First-principles data

| Compound | Space group | System | Method | Remark | Result |
|---|---|---|---|---|---|
| Hf4Co2NiIr | Pmm2 | - | PBEsol | - | volume 16 Å^3/atom |
| Y3Ir4Ge13 | Pm-3n | (210) slab | r2SCAN | perhaps lowered by a distortion | E_surf 1.1 J/m2 |
| Fr2AsCl5 | I4mm | - | LDA+SOC | - | calculated direct band gap 3.276 eV |
| Ti9Ni2Ru18B8 | P4/mbm | - | r2SCAN | - | D(EF) 0.43 per eV per atom |
| ScPSe | Pnma | - | PBEsol | - | volume 18 Å^3/atom |
| GeO | Pca2_1 | - | r²SCAN+rVV10 | - | Psp 80.9 μC/cm2; switching energy barrier ΔE (upper limit) 108 meV atom⁻¹; potential-well depth of the polar phase (upper limit) 108 meV atom⁻¹; upper limit of the intrinsic coercive field 21.9 MV/cm; energy of the nonpolar reference structure relative to the polar phase 108 meV atom⁻¹ |
| Mg2AuIn | P4/mmm | - | r2SCAN | - | shear modulus G 19.7 GPa; Young's modulus (Y) 53.3 GPa; negative ratio of transverse to axial strain 0.35; density 7.43 g/cm³; K 59.3 GPa; universal elastic anisotropy index 1.2 |
| ZnAlPSe | R3m | - | r2SCAN | signs depend on the cell's orientation | piezoelectric constant e15 0.04 C/m2; piezoelectric constant e22 0.01 C/m2; piezoelectric constant e31 0.04 C/m2; piezoelectric constant e33 0.13 C/m2 |
| LaPtGaN | P4/nmm | - | PET-OMat-S (machine-learned potential) | - | volume 18 Å^3/atom |
| La4ScZn5 | P4/mmm | - | r2SCAN | - | bare Drude plasma energy 3.32 eV; minimum unscreened ħω_p over polarizations 1.88 eV; lowest plasmon energy 11.95 eV; −ε′/ε″ (633 nm) 0.27; opaque-surface solar absorptance α_sol 37 %; visible light transmission (VLT) through a 10 nm film 23 % |
| MnPdNi4 | F-43m | - | HISS | - | mean density of states in a window of roughly ±0.2 eV centred on EF 0.405 states/eV per atom; highest spin magnetic moment among all atomic sites 4.461 μB |
| wurtz-kesterite Li2ZnSnSe4 | - | p-type conduction | HSE06 + SOC | - | (PF/τ)_max (300 K) 6.5 ×10¹⁰ W/(m K² s); (PF/τ)_max (600 K) 17 ×10¹⁰ W/(m K² s); (PF/τ)_max (900 K) 24 ×10¹⁰ W/(m K² s) |